Calculated properties

CrN2 [P-6m2, #187]
functional: HSE06 + SOC
undoped carriers of each sign (300 K): 1.8e+15 per cm³
undoped carriers of each sign (600 K): 5.2e+17 per cm³
undoped carriers of each sign (900 K): 5e+18 per cm³

DyCu4In [F-43m]
functional: HSE06 hybrid DFT
undoped carriers of each sign (300 K): 6.3e+19 per cm³
undoped carriers of each sign (600 K): 8.9e+19 per cm³
undoped carriers of each sign (900 K): 1.3e+20 per cm³

Ag2SiSe3 [Cmc21]
functional: r2SCAN + SOC
remark: The undoped crystal's own electrons and holes change the coefficient by 10 μV/K or more up to 10¹⁸ per cm³ at 900 K, and the second set's often at heavier doping and lower temperature too. Those values hang on the gap, and on giving electrons and holes the same relaxation time. r2SCAN usually makes a gap too narrow. HSE06 gives these bands a gap of 1.47 eV
undoped carriers of each sign (600 K): 2.7e+15 per cm³
undoped carriers of each sign (900 K): 1.1e+17 per cm³

CuGaSeS [I212121, #24]
functional: r2SCAN + SOC
remark: The undoped crystal's own electrons and holes change the coefficient by 10 μV/K or more up to 10¹⁸ per cm³ at 900 K, and the second set's often at heavier doping and lower temperature too. Those values hang on the gap, and on giving electrons and holes the same relaxation time. r2SCAN usually makes a gap too narrow. HSE06 gives these bands a gap of 1.72 eV
undoped carriers of each sign (600 K): 3.2e+15 per cm³
undoped carriers of each sign (900 K): 1.4e+17 per cm³

Y3BiO3 [C2/m, #12]
functional: r2SCAN + SOC
remark: The undoped crystal's own electrons and holes change the coefficient by 10 μV/K or more up to 10¹⁹ per cm³ at 600 K and up to 10¹⁹ at 900 K, and the second set's often at heavier doping and lower temperature too. Those values hang on the gap, and on giving electrons and holes the same relaxation time. r2SCAN usually makes a gap too narrow. HSE06 gives these bands a gap of 0.70 eV
undoped carriers of each sign (300 K): 1.3e+16 per cm³
undoped carriers of each sign (600 K): 3.1e+18 per cm³
undoped carriers of each sign (900 K): 2.3e+19 per cm³

Ba8As5F [I-4, #82]
functional: HSE06 + SOC
undoped carriers of each sign (900 K): 1.6e+16 per cm³

BaYAuTe2Se [Cmcm]
functional: r2SCAN + SOC
remark: The undoped crystal's own electrons and holes change the coefficient by 10 μV/K or more up to 10¹⁸ per cm³ at 900 K, and the second set's often at heavier doping and lower temperature too. Those values hang on the gap, and on giving electrons and holes the same relaxation time. r2SCAN usually makes a gap too narrow. HSE06 gives these bands a gap of 1.18 eV
undoped carriers of each sign (600 K): 6.2e+15 per cm³
undoped carriers of each sign (900 K): 2.3e+17 per cm³

BiAsSe3 [P21/m, #11]
functional: r2SCAN + SOC
remark: The undoped crystal's own electrons and holes change the coefficient by 10 μV/K or more up to 10¹⁸ per cm³ at 300 K, up to 10¹⁹ at 600 K and up to 10²⁰ at 900 K, and the second set's often at heavier doping and lower temperature too. Those values hang on the gap, and on giving electrons and holes the same relaxation time. r2SCAN usually makes a gap too narrow. HSE06 gives these bands a gap of 0.30 eV
undoped carriers of each sign (300 K): 4.3e+17 per cm³
undoped carriers of each sign (600 K): 7.9e+18 per cm³
undoped carriers of each sign (900 K): 3.2e+19 per cm³

Bi2Cu2O2TeS [P4mm]
functional: r2SCAN + SOC
remark: The undoped crystal's own electrons and holes change the coefficient by 10 μV/K or more up to 10²⁰ per cm³ at 300 K, up to 10²⁰ at 600 K and up to 10²¹ at 900 K, and the second set's often at heavier doping and lower temperature too. Those values hang on the gap, and on giving electrons and holes the same relaxation time. r2SCAN usually makes a gap too narrow. HSE06 gives these bands a gap of 0.27 eV
undoped carriers of each sign (300 K): 1.1e+19 per cm³
undoped carriers of each sign (600 K): 5.5e+19 per cm³
undoped carriers of each sign (900 K): 1.2e+20 per cm³

delafossite CuInO2 [R-3m]
functional: r2SCAN + SOC
remark: The undoped crystal's own electrons and holes change the coefficient by 10 μV/K or more up to 10¹⁹ per cm³ at 600 K and up to 10²⁰ at 900 K, and the second set's often at heavier doping and lower temperature too. Those values, of which some even have their sign reversed, hang on the gap, and on giving electrons and holes the same relaxation time. r2SCAN usually makes a gap too narrow. HSE06 gives these bands a gap of 1.68 eV
undoped carriers of each sign (600 K): 3.9e+17 per cm³
undoped carriers of each sign (900 K): 5.6e+18 per cm³

SrSnOTe [Pnma, #62]
functional: HSE06 + SOC
undoped carriers of each sign (900 K): 1.5e+16 per cm³

CuCd2GaS4 [Cm]
functional: HSE06 + SOC
undoped carriers of each sign (600 K): 6.3e+14 per cm³
undoped carriers of each sign (900 K): 4.9e+16 per cm³